First-principles data

Formula; Space group; Functional; Relative permittivity εr (electronic contribution, averaged over directions); Long-wavelength index of refraction (isotropic average)
ordered Mg0.5Hg0.25Zn0.25Te0.5Se0.5; #25; r2SCAN; 6.571; 2.563